compound, symmetry, method, remark, result, experiment
Pu₂ScNa₃S₆, "C2/m, #12", r2SCAN, -, energy above hull (E_hull) 12 meV/atom; E_coh 4.57 eV per atom; density ρ 4.86 g/cm3; formation enthalpy with spin-orbit coupling -1.941 eV per atom, -
Mn₂AgK₃Cl₈, "P3̄m1, #164", r2SCAN+U+rVV10, -, energy above hull (E_hull) 95 meV/atom; density ρ 2.59 g/cm3, -
La₂LiCsSe₄, "Cmcm, #63", r2SCAN+rVV10, -, energy above hull (E_hull) 0.0 meV/atom; E_coh 4.77 eV per atom; density ρ 4.92 g/cm3, -
LaAt₄, "P1̄, #2", r2SCAN+rVV10, -, energy above hull (E_hull) 28 meV/atom; density ρ 7.08 g/cm3; formation enthalpy with spin-orbit coupling -1.050 eV per atom, -
WBrCl₃, "P1̄, #2", r2SCAN+U+rVV10, -, energy above hull (E_hull) 30 meV/atom; density ρ 4.75 g/cm3, -
ScU3O10, P-1, r2SCAN+U, -, energy above hull (E_hull) 0.0 meV/atom; density ρ 7.29 g/cm3, -
C₁₂H₁₆N₂O₄, "P1̄, #2", r2SCAN+rVV10, -, energy above hull (E_hull) 272 meV/atom; E_coh 4.65 eV per atom; density ρ 1.45 g/cm3, -
Cd₂Fr₂S₃, "C2/m, #12", r2SCAN+rVV10, -, energy above hull (E_hull) 30 meV/atom; density ρ 5.74 g/cm3; formation enthalpy with spin-orbit coupling -1.059 eV per atom, -
Al₃CaLiN₄, "I4₁/a, #88", r2SCAN, -, energy above hull (E_hull) 11 meV/atom; E_coh 5.13 eV per atom; density ρ 3.07 g/cm3, -
ordered Rb₀.₅Li₁.₅Te, "C2/m, #12", r2SCAN+rVV10, -, energy above hull (E_hull) 39 meV/atom; E_coh 2.96 eV per atom; density ρ 3.55 g/cm3; formation enthalpy with spin-orbit coupling -1.170 eV per atom, -
SiO2, C222, r2SCAN, -, energy above hull (E_hull) 13 meV/atom; E_coh 6.46 eV per atom; density ρ 1.91 g/cm3, "SiO2 (amorphous, fused quartz glass): density = 2.2 g/cm³ (293 K); SiO2 (phase not stated): cohesive energy = 424 kcal/mol"
PuU₂Tl₃S₆, "C2/m, #12", r2SCAN+rVV10, -, energy above hull (E_hull) 39 meV/atom; E_coh 4.83 eV per atom; density ρ 7.86 g/cm3; formation enthalpy with spin-orbit coupling -1.339 eV per atom, -
Cd₂CaTl₃F₉, "P3̄m1, #164", r2SCAN, -, energy above hull (E_hull) 19 meV/atom; E_coh 3.81 eV per atom; density ρ 6.71 g/cm3; formation enthalpy with spin-orbit coupling -2.546 eV per atom, -
Y₂SmPmN₄, "P2/m, #10", r2SCAN, 4f levels left out, energy above hull (E_hull) 12 meV/atom; density ρ 7.08 g/cm3, -
K2PO3F, Pnma, r2SCAN, -, energy above hull (E_hull) 0.0 meV/atom; E_coh 4.68 eV per atom; density ρ 2.59 g/cm3, -
ZrCuKF₇, "Cmcm, #63", r2SCAN, -, energy above hull (E_hull) 5 meV/atom; E_coh 4.89 eV per atom; density ρ 4.06 g/cm3, -
Li5NiCl8, Cmmm, r2SCAN+U, -, energy above hull (E_hull) 46 meV/atom; density ρ 2.38 g/cm3, -
OsLiCl₆, "C2/m, #12", r2SCAN+rVV10, -, energy above hull (E_hull) 11 meV/atom; E_coh 3.29 eV per atom; density ρ 3.72 g/cm3; formation enthalpy with spin-orbit coupling -1.028 eV per atom, -
PuK₂O₄, "I4/mmm, #139", r2SCAN, -, energy above hull (E_hull) 0.0 meV/atom; E_coh 4.80 eV per atom; density ρ 5.30 g/cm3; formation enthalpy with spin-orbit coupling -2.534 eV per atom, -
Co₃La₆Ca, "P2₁/m, #11", r2SCAN, -, energy above hull (E_hull) 112 meV/atom; E_coh 3.93 eV per atom; density ρ 5.57 g/cm3, -
AlInHgTe₄, "I4̄, #82", r2SCAN+rVV10, -, energy above hull (E_hull) 0.0 meV/atom; E_coh 2.87 eV per atom; density ρ 6.05 g/cm3; formation enthalpy with spin-orbit coupling -0.418 eV per atom, -
IBr3Cl2, C2/c, r2SCAN+rVV10, -, energy above hull (E_hull) 59 meV/atom; E_coh 1.53 eV per atom; density ρ 3.76 g/cm3; formation enthalpy with spin-orbit coupling -0.110 eV per atom, -
Rb2AgAlAs2, Ibam, r2SCAN+rVV10, -, energy above hull (E_hull) 27 meV/atom; E_coh 3.00 eV per atom; density ρ 4.75 g/cm3, -
C₁₈H₆Br₂Cl₆N, "P1̄, #2", r2SCAN+rVV10, -, energy above hull (E_hull) 283 meV/atom; E_coh 5.06 eV per atom; density ρ 2.07 g/cm3, -